According to LDA, inverse perovskite InNTi3 (+4.5% [001] uniaxial strain, lateral dimensions fixed) has a computed energy band gap of 0.00 eV.

According to PBEsol, a neutral F vacancy (site 1 of 2) in CsAgF3 (space group Cmmm) (30-atom cell) has a density of electronic states g(E) within roughly 0.4 eV on either side of the Fermi level of 0.268 states/eV per atom.

At the rev-vdW-DF2 level, Ga2Te5 (digallium pentatelluride) (space group Cmc21) shows an E_form of -0.21 eV per atom.

At the r2SCAN shifted to the HSE06 gap level, Cl2F3Pu2 (space group C2/m) shows a refractive index at 589 nm at 54° to the c axis of 2.24, an index of refraction for b-polarized light (589 nm) of 1.88 and a real part of the refractive index at 589 nm with the electric field 30° off the a axis of 1.89.